First-principles data

Formula	Space group	Functional	Remark	B0 [GPa]	observed
Al₇Ti₆	R3̄m, No. 166	DFT-r2SCAN	-	115	-
Na3BiSb2Te6	C2/m	PET-MAD-S 1.6 (machine-learned potential)	-	29	-
H₂O₅Zr₂	P2₁/c, No. 14	DFT-r2SCAN	-	110	-
Y2RuAl3	P63/mmc	DFT-r2SCAN	-	104	-
perovskite CuF₃K	I4/mcm, No. 140	DFT-r2SCAN	-	63	-
CuFePt	Imm2, No. 44	DFT-r2SCAN	-	199	-
CrCu₂Pd₅	I4/mmm, No. 139	DFT-PBEsol	not the ground state	188	-
BaF₆Ge	Fm3̄m, No. 225	DFT-r2SCAN	-	46	-
AgAu₄In	C2/m, No. 12	DFT-HSE06	-	120	-
Au₃Cu₂In	P6̄m2, No. 187	PET-OMat-S (machine-learned potential)	-	105	-
CuRu₂Sc₃	P4/mmm, No. 123	DFT-r2SCAN	-	126	-
TiCr3Al2C2	P3m1	DFT-r2SCAN	-	154	-
MnTa₂W₃	R3̄m, No. 166	MACE-MPA-0 (machine-learned potential)	-	271	-
ramsdellite MnO2	Pnma	r²SCAN+U	-	148	MnO2 (phase not stated): bulk modulus 340 GPa (polycrystal, adiabatic, Birch-Murnaghan fit, initial density 4.31 g/cm3, shock-wave Hugoniot)
K₃Nb₄O₁₂Sr	Im3̄m, No. 229	DFT-r2SCAN	-	195	-
Co₆GaY₁₂	Im3̄, No. 204	DFT-r2SCAN	-	52	-
BaCu₂Ga	P6₃/mmc, No. 194	DFT-r2SCAN	-	56	-
Cu₂RhSr₂	Immm, No. 71	DFT-r2SCAN	-	55	-
ZrCrNb2C4	C2/m	MACE-MPA-0 (machine-learned potential)	-	265	-
CSi₆Sn	P4̄2m, No. 111	BLYP	-	77	-
Ge₂PtRhZn₄	P6̄m2, No. 187	DFT-r2SCAN	-	134	-
FeMnO₈P₂	Pmc2₁, No. 26	r²SCAN+U	-	59	-
C₂N₂Te₄	P2₁/c, No. 14	rVV10	-	11	-
PPd₆Sr₂	C2/m, No. 12	DFT-r2SCAN	-	103	-